With r²SCAN+rVV10, we obtain for YH$_{2}$Br [No. 166] a cell volume (hexagonal axes) of 374.2 Å³, a number of atoms in the cell of 24 and a volume per atom of 15.59 Å³.
With r²SCAN+rVV10, we obtain for O3-NaTiO$_{2}$ a unit-cell volume (hexagonal axes, 12 atoms) of 126.1 Å³.
Calculations on SmPtSb [No. 216] with r2SCAN meta-GGA yield a conventional cell volume (Z = 4) of 296.2 Å³.
With r²SCAN+rVV10, we obtain for Tl4HgSe3 [Ibam] a cell volume V of 913.9 Å³ and a number of atoms in the cell of 32.